Simulation summary

We ran r2SCAN+rVV10 on SnMoO5 (Cc, No. 9) and found that its volume per atom is 11.8 Å³/atom.